DFT results

r²SCAN run on (110) NdP5 surface (space group No. 11), terminated by a half-occupied layer of P over P and P finished: work function Φ = 4.92 eV
r²SCAN run on (01-12) ordered Zr0.25Ti0.75Sb surface (space group No. 146), terminated by a half-occupied layer of Sb over TiSb finished: work function Φ = 4.29 eV
r²SCAN run on (110) I3La3Sb surface (space group No. 214) finished: work function Φ = 2.84 eV
r²SCAN run on (100) ThZn4 surface (space group No. 139), thickness t = 4.2 Å finished: work function Φ = 4.19 eV